1. Bi2VO5 (space group Cmc21): r2SCAN+U+rVV10 (remark: the magnetic order is undecided) total magnetic moment per formula unit 1.00 μB
2. lithium barium magnesium germanide (Li2BaMg2Ge2) (space group R-3m): r2SCAN+rVV10 total magnetic moment per formula unit 0.00 μB
3. DyI3 (space group Cmcm): rev-vdW-DF2 (remark: 4f moments left out) total magnetic moment per formula unit 0.00 μB
4. Li2HfCl4F2 (space group I4/mmm): r2SCAN+rVV10 total magnetic moment per formula unit 0.00 μB
5. La2YCuO5 (space group R3m): r²SCAN total magnetic moment per formula unit 0.00 μB
6. strontium niobium nitride (SrNbN2) (space group R-3m): r²SCAN total magnetic moment per formula unit 0.00 μB
7. Re7CN2 (space group Amm2): r²SCAN total magnetic moment per formula unit 0.00 μB
8. barringerite (diiron phosphide): OFR2 total magnetic moment per formula unit 2.98 μB
9. Pt2CuGa intermetallic (space group P4/mmm): r²SCAN total magnetic moment per formula unit 0.00 μB
10. weberite Na2NiGaF7: r2SCAN+U total magnetic moment per formula unit 0.00 μB
11. MgNiP2O7 (space group Cc): r2SCAN+U (remark: the magnetic order is undecided) total magnetic moment per formula unit 2.00 μB
12. Sb2MnFeO6 (space group R3): revPBE (remark: another spin order may be lower) total magnetic moment per formula unit 1.00 μB